Computed values

crystal, symmetry, theory, C_p(300 K) from r2SCAN [J/(mol K)]
tetragonal GaBeBO4, I-4, "r2SCAN, quasi-harmonic to first order, at constant pressure, with the electrons' part, if any", 98.7